DFT results

Within PBEsol, ferroselite (iron diselenide) is found to have a unit cell volume of 95.28 Å³, a number of atoms in the cell of 6 and a volume per atom of 15.88 Å³.
Within r²SCAN+rVV10, Ta2Se3S [No. 187] is found to have a cell volume V of 260.3 Å³ and a number of formula units Z of 2.
Within RPBE, chalcopyrite silver gallium disulfide is found to have a conventional cell volume (Z = 4) of 369.4 Å³ and a volume per atom of 23.09 Å³.
HfZrCl4 [Pm] was studied in rVV10, where its unit cell volume (6 atoms) equals 130.7 Å³ and its volume per atom equals 21.78 Å³.
Within PET-MAD-S 1.6+D3(BJ) (machine-learned potential), BiSb3Te6 [No. 6] is found to have a cell volume V of 334.4 Å³ and a number of formula units Z of 1.
Hf4C3O [No. 166] was studied in HSE06, where its cell volume V (hexagonal axes, 24 atoms) equals 297.3 Å³.
ZrTiPd [No. 63] was studied in r²SCAN, where its cell volume equals 216.6 Å³, its number of atoms in the cell equals 12 and its volume per atom equals 18.05 Å³.
Within HSE06, AuSn4Sb [No. 166] is found to have a unit cell volume (hexagonal axes) of 505.0 Å³ and a number of atoms in the cell of 18.
Within PBE, La2Ag4MgIn [No. 123] is found to have a cell volume (8 atoms) of 191.7 Å³ and a volume per atom of 23.96 Å³.
Within r²SCAN, Sr4Sn2TeSe5 [C2/m] is found to have a unit cell volume (24 atoms) of 748.4 Å³ and a volume per atom of 31.18 Å³.
Sr3VN3 [Cmcm] was studied in r²SCAN, where its cell volume (28 atoms) equals 525.3 Å³ and its volume per atom equals 18.76 Å³.
Ge2CSi5 [No. 82] was studied in HISS, where its cell volume V equals 277.5 Å³, its number of atoms in the cell equals 16 and its volume per atom equals 17.34 Å³.